DFT results

Y4HfGe3O14 in R-3m by SevenNet-0+D3(BJ) (machine-learned potential) -> bulk modulus 190 GPa
intermetallic NbVMoFe in F-43m, No. 216 by r²SCAN -> interband ε2 (0.5 eV) 57, interband ε2 (0.75 eV) 66, interband ε2 (1 eV) 58, interband ε2 (1.25 eV) 46, interband ε2 (1.5 eV) 38, interband ε2 (2 eV) 30